Al2 Lu1 S6 Sc1 in P21/c | SevenNet-0 (machine-learned potential) | Hill shear modulus: 29.60 GPa | modulus of elasticity (Hill average): 77.82 GPa | νH: 0.314 | longitudinal sound velocity vl (polycrystalline): 5.343 km/s | aggregate shear-wave velocity VS: 2.781 km/s | Debye temperature from elastic constants: 340.1 K
Y2ScIn3 in P-3m1 | PBE | computed bandgap energy: 0.0 eV
Ba2 O3 Pd1 in Immm | r2SCAN+rVV10 | shear elastic modulus: 49 GPa | E: 126 GPa
Ba1 Hg2 Mg3 in P6/mmm | r2SCAN | phonon-limited resistivity at 300 K along the most conductive direction (r2SCAN): 15.98 μΩ cm | resistivity anisotropy ρ_max/ρ_min (r2SCAN): 1.81 | r2SCAN electron-phonon resistivity at 77 K in the Ziman approximation: 4.51 μΩ cm | r2SCAN relative temperature coefficient of the electron-phonon resistivity, d(ln ρ)/dT, at 300 K: 0.349 % per K | r2SCAN Drude scattering time τ at 300 K: 8.5 fs | unscreened plasma frequency ωp from the r²SCAN functional: 5.02 eV
InS (indium monosulfide) in P4122 | HSE06 | computed bandgap energy: 1.3 eV; vs expt.: InS (orthorhombic, Pnnm): band gap = 1.9 eV
CdGeN2 (cadmium germanium nitride) in R-3m, on the lattice of ZnGeN2 | GLLB-SC | hole effective mass (harmonic mean over directions): 0.563 m₀
CsCl-type BeRh | PBEsol | νH: 0.286 | longitudinal sound velocity vl (polycrystalline): 6.548 km/s | aggregate shear-wave velocity VS: 3.585 km/s | Debye temperature from elastic constants: 544.6 K
SrNiAsH2 in P-6m2 | r2SCAN | net spin moment: 0.0 μB/atom
L12 trinickel silicide, -1.6% uniaxial strain along [110] | PET-OMat-S (machine-learned potential) | atomic volume: 11 Å^3/atom
Zr4P3Cl2 in P-3m1 | rev-vdW-DF2 | mass per unit volume: 4.87 g/cc | N(EF): 0.40 per eV per atom
Sc3RuC4 in Immm | r2SCAN | maximum phonon frequency ω_max at the Gamma point (no NAC): 1146 1/cm | lowest optic-mode frequency ω_opt,min: 188 1/cm | root mean square phonon frequency ω_rms: 482 1/cm
Hf1 N2 W1 in P-6m2 | PBEsol (remark: doubtful: it includes the strain energy of another functional's geometry) | formation energy per atom: -1.1 eV/atom
B2 C1 Ni2 Th1 in I4/mmm | r2SCAN | mass per unit volume: 9.26 g/cc | cohesive energy: 6.39 eV/atom | N(EF): 0.54 per eV per atom
Sc6Ni5Al7 in P-6 | PBE | mass per unit volume: 4.23 g/cc | E_compound − E_competing phases: 4 meV/atom | cohesive energy: 4.65 eV/atom | N(EF): 0.64 per eV per atom
Ga2AlAs3 in Imm2, under +0.75% of biaxial strain in the (001) plane | PBEsol | computed width of the largest electronic gap close to EF: 0.772 eV | computed electronic gap between occupied and empty levels: 0.772 eV
sphalerite (zinc sulfide), +0.8% biaxial strain in the (001) plane | rev-vdW-DF2 | computed bandgap energy: 1.9 eV; vs expt.: unstrained ZnS (zincblende, F-43m): band gap = 3.66 eV (300 K, direct)